| Compound | Symmetry | Theory | Result | experimental value |
|---|---|---|---|---|
| FeCoB | Ima2 | r2SCAN | density 7.85 g/cm³; energy above competing phases 22 meV/atom; cohesive energy 5.43 eV/atom; states at Fermi level 0.49 per eV per atom | - |
| BGO (BGO) | - | r2SCAN+rVV10 | density 7.22 g/cm³; energy above competing phases -8 meV/atom; cohesive energy 4.63 eV/atom | density = 7.13 g/cm³ (undoped) |